First-principles data

HSE06 fit to orders, Monte Carlo gives Nb2VS4 in Pmma (transition: Néel) (remark: from a model that lacks a coupling along its rows) a T_N (HSE06, fit to magnetic configurations) of 205 K.